We ran GGA-PBEsol on Ti<sub>2</sub>GeO<sub>2</sub> (C2/m) and found that its unit cell volume (20 atoms) is 241.6 Å³.
When Hg<sub>2</sub>STe (P-4m2) is calculated with Stillinger-Weber (force field), the conventional cell volume is 116.3 Å³ and the number of formula units Z is 1.
When Pb<sub>3</sub>Bi<sub>4</sub>Te<sub>6</sub> (R-3m) is calculated with r2SCAN+rVV10, the unit cell volume (hexagonal axes) is 1351 Å³ and the number of atoms in the cell is 39.
We ran r²SCAN on Li<sub>2</sub>PdIn (F-43m) and found that its volume of the conventional unit cell (16 atoms) is 255.9 Å³.
When Ge2SbGaSe5 (P3m1) is calculated with rev-vdW-DF2, the cell volume V is 211.8 Å³, the number of atoms in the cell is 9 and the volume per atom is 23.53 Å³.
When IrRh<sub>2</sub>Zn (I4/mmm) is calculated with LAK, the unit-cell volume is 115.2 Å³, the number of atoms in the cell is 8 and the volume per atom is 14.40 Å³.
We ran LAK on KFeO3 (Pm-3m) and found that its volume of the unit cell (Z = 1) is 57.12 Å³ and its volume per atom is 11.42 Å³.
When ScNi2In2 (P4/nmm) is calculated with r²SCAN, the conventional cell volume (Z = 2) is 181.0 Å³.
We ran GGA-PBE on Hf<sub>3</sub>P<sub>2</sub>Se<sub>3</sub> (P-62m) and found that its unit cell volume (8 atoms) is 167.4 Å³ and its volume per atom is 20.93 Å³.
We ran LAK on NaSrHfNbO<sub>6</sub> (F-43m) and found that its conventional cell volume is 540.2 Å³ and its number of formula units Z is 4.
We ran r2SCAN+rVV10 on Cu2MnSiSe4 (I-42m) and found that its conventional cell volume (Z = 2) is 341.8 Å³.
When ordered AlP<sub>0.5</sub>Sb<sub>0.5</sub> (Cm) is calculated with r²SCAN, the conventional cell volume (16 atoms) is 393.6 Å³.
We ran DFT-LDA on InBN2 (P-6m2) and found that its volume of the unit cell is 56.75 Å³, its number of atoms in the cell is 4 and its volume per atom is 14.19 Å³.
We ran PET-MAD-S 1.6 (machine-learned potential) on CaPb<sub>2</sub>Te<sub>3</sub> (C2/m) and found that its volume of the unit cell is 821.4 Å³, its number of formula units Z is 4 and its volume per atom is 34.22 Å³.
We ran GGA-PBEsol on CuAu-ordered GaP<sub>0.5</sub>As<sub>0.5</sub> and found that its unit cell volume is 85.36 Å³ and its number of atoms in the cell is 4.
We ran SevenNet-0 (machine-learned potential) on KAuO<sub>2</sub> (Cmcm) and found that its volume of the conventional unit cell (Z = 4) is 330.6 Å³.
We ran HSE on Ni<sub>5</sub>As (Cmmm) (remark: doubtful) and found that its unit cell volume is 137.3 Å³ and its number of atoms in the cell is 12.
When FeCo<sub>2</sub> (I4/mmm) is calculated with r²SCAN, the cell volume (Z = 2) is 67.38 Å³.
When Dy<sub>5</sub>Co<sub>2</sub>B<sub>6</sub> (R-3m) is calculated with r²SCAN, the unit-cell volume (hexagonal axes, 39 atoms) is 580.3 Å³.
When PrPt<sub>4</sub>B (P6/mmm) is calculated with GGA-PBEsol, the unit cell volume (12 atoms) is 195.2 Å³ and the volume per atom is 16.27 Å³.
When CsCl-type TlCl is calculated with DFT-LDA, the volume of the unit cell (2 atoms) is 49.87 Å³.
When CaRu<sub>2</sub>S<sub>6</sub> (P-31m) is calculated with HSE, the volume of the unit cell is 161.1 Å³ and the number of atoms in the cell is 9.
When TiSn<sub>9</sub>O<sub>20</sub> (C2/m) is calculated with r²SCAN, the volume of the conventional unit cell is 716.4 Å³ and the number of atoms in the cell is 60.
We ran GGA-PBE on CrAu<sub>4</sub> (I4/m) and found that its cell volume (10 atoms) is 176.0 Å³.
We ran r²SCAN on Y<sub>3</sub>IrCuNiAl<sub>3</sub> (P-6) and found that its unit-cell volume is 170.6 Å³ and its number of formula units Z is 1.
We ran revPBE+D3(BJ) on As<sub>2</sub>STe<sub>2</sub> (R3m) and found that its unit cell volume (hexagonal axes) is 352.4 Å³ and its number of formula units Z is 3.
When Nb<sub>2</sub>CSb MAX phase is calculated with HSE, the unit cell volume (Z = 2) is 125.3 Å³.
We ran GGA-PBEsol on Pd<sub>2</sub>Cu<sub>13</sub> (P-1) and found that its conventional cell volume (15 atoms) is 177.0 Å³ and its volume per atom is 11.80 Å³.
When Heusler HfRu<sub>2</sub>Sn is calculated with SOGGA11, the unit cell volume (Z = 4) is 269.4 Å³ and the volume per atom is 16.84 Å³.
When IrAsTe (Pmn21) is calculated with DFT-LDA, the cell volume V (6 atoms) is 120.8 Å³.
When monoclinic CdHg2TeSSe (No. 4) is calculated with r2SCAN+D3(BJ), the unit-cell volume (Z = 2) is 353.0 Å³ and the volume per atom is 29.42 Å³.
When Ca<sub>2</sub>NiIr<sub>3</sub>As<sub>4</sub> (P-4m2) is calculated with r²SCAN, the cell volume is 178.6 Å³ and the number of atoms in the cell is 10.